Simulation summary

* BaPbV2O6 [I4mm, tetragonal]: DFT-r2SCAN magnetic moment 0.00 μB/formula unit